First-principles data

Within GGA-PBE, cubic Hf3Ni3Sb4 (No. 220) is found to have a ρ_calc of 10.55 g/cm^3, a formation energy with respect to competing phases of -71 meV/atom and a cohesive energy (E_coh) of 4.98 eV atom⁻¹.